Simulation summary

Q: What does SevenNet-0+D3(BJ) (machine-learned potential) give for LaScNb$_2$O$_8$ (I$\bar{4}$, No. 82)?
A: The conventional cell volume (24 atoms) is 303.1 Å³.

Q: What does HSE06 give for BaPbF6 (R-3m)?
A: The unit-cell volume (hexagonal axes) is 388.3 Å³ and the number of formula units Z is 3.

Task: estimate the r2SCAN+rVV10 result for Ca$_2$Ir$_2$Al$_3$ (C2/m, No. 12).
Answer: conventional cell volume 275.8 Å³ and number of atoms in the cell 14

Task: estimate the r2SCAN result for Ca3ZnMnO6 (R-3c).
Answer: cell volume (hexagonal axes, Z = 6) 760.3 Å³

Task: estimate the r2SCAN result for Y$_5$Ti$_3$N$_8$ (R$\bar{3}$m, No. 166).
Answer: cell volume V (hexagonal axes, 48 atoms) 597.6 Å³

Q: What does LDA give for Mg$_6$LaTi (P4/mmm, No. 123) (remark: not the ground state; doubtful)?
A: The cell volume (Z = 1) is 176.8 Å³.

Q: What does r2SCAN+D3(BJ) give for Hf$_2$Zr$_2$Se$_7$Te (Pm, No. 6)?
A: The conventional cell volume is 313.5 Å³, the number of formula units Z is 1 and the volume per atom is 26.13 Å³.

Task: estimate the r2SCAN result for HgBeTe2 (I-42d).
Answer: unit cell volume (16 atoms) 450.6 Å³